Computed values

formula; symmetry; case; method; result
monoclinic BaClH3Sr; C2/m; -; HISS+SOC; computed smallest direct gap 3.395 eV
CrFe3Ir4; I4/mmm; -; r²SCAN; "magnetisation 0.13 T; spin polarisation at Fermi level 2 %"
rhombohedral Br12La7Ru; R-3; -; r²SCAN+rVV10; "energy above hull 28 meV/atom; cohesive energy 4.61 eV/atom; density 4.87 g/cm³"
monoclinic Ni6Rh3TaV2; C2/m; (100)-plane biaxial strain: +3%; GGA-PBEsol; volume 13 Å³/atom